Calculated properties

Fe1 Hg1 N1 Ni2 (P4/mmm) was studied in GGA-PBEsol, where its elastic constant C44 equals 75.76 GPa, its largest spin moment on one atom equals 2.023 μB, its Poisson's ratio (Hill average) equals 0.329, its longitudinal speed of sound in a polycrystal equals 5.227 km/s, its transverse speed of sound in a polycrystal equals 2.640 km/s and its elastic Debye temperature equals 393.3 K. ordered Mg0.5Zn0.5S (Pna2_1) ((001)-plane biaxial strain: -0.5%) was studied in GGA-PBEsol, where its static dielectric constant equals 7.7.